formula	space group	case	theory	remark	result	experimental value
Y3CSb	P4/mbm	-	r²SCAN	-	wavelength (dip in reflectance) 480 nm; reflectance (dip in reflectance) 30 %	-
orthorhombic SnAg3	-	+0.75% uniaxial strain along [010]	r²SCAN	-	calculated band gap 0.00 eV	unstrained SnAg3 (Pmmn): band gap = 0 eV (a metal, no gap)
HgSr2O2At2	C2/m	-	r2SCAN+rVV10 shifted to the HSE06 gap	-	refractive index at long wavelengths 2.19; electronic permittivity 4.79; refractive index at 589 nm 2.28; birefringence at long wavelengths 0.094; birefringence at 589 nm 0.110; Abbe number 17	-
Ir2MgSc	P4/mmm	-	r²SCAN	-	interband ε2 (0.5 eV) 27; interband ε2 (0.75 eV) 16; interband ε2 (1 eV) 16; interband ε2 (1.25 eV) 11; interband ε2 (1.5 eV) 11; interband ε2 (2 eV) 20	-
UCs2I6	P-3m1	-	SOGGA11	doubtful	density of states within about 0.2 eV of the Fermi level 1.110 states/eV per atom; spin polarisation near the Fermi level 100 %	-
Mg2AuBS4	I-42m	-	HSE06	-	volume 19.1 Å³/atom	-
CsLiSO4	F-43m	-	PBEsol	doubtful	hole mass (harmonic mean over directions) 2.802 m_e	-
Al2MgSi6O16	P1	electrons	HSE06 with spin–orbit coupling	-	Seebeck coefficient at 300 K (doping 1e+18 per cm³) -412 μV/K; Seebeck coefficient at 300 K (doping 1e+19 per cm³) -220 μV/K; Seebeck coefficient at 300 K (doping 1e+20 per cm³) -72 μV/K	-